rock-salt yttrium mononitride [Fm-3m] / r2SCAN meta-GGA (remark: or more) / electrons' least distance to the next band, among the states near their edge 5.00 eV / electrons' distance to the next band at their edge 5.00 eV